First-principles data

1. silver chromium oxide (AgCr3O8) in C2/m, at 300 K: r²SCAN+U v_median of heat carriers along the axis of largest κ 2.0 km s⁻¹, median τ of heat-carrying phonons along the κ_max direction 2.2 ps
2. C4H5AgN2 in P21/c, O-for-N substitution, site 4e at 0.34 0.75 0.36, in equilibrium with the phases into which the crystal would decompose: r²SCAN+rVV10 with HSE06 band edges (remark: further charges may be stable) midgap formation energy 3.41 eV
3. intermetallic Sc4CoGa12 in Im-3m: DFT (r2SCAN) average volume per atom 16.4 Å3/atom
4. FrCl in Pm-3m: r²SCAN + SOC spin-orbit split-off energy 0.42 eV, spin-orbit-induced spin splitting in the valence band 0.00 meV, valence-band spin-splitting strength αv 0.00 eV Å, conduction-band spin splitting Δc 0.00 meV, conduction band spin splitting parameter αc 0.00 eV Å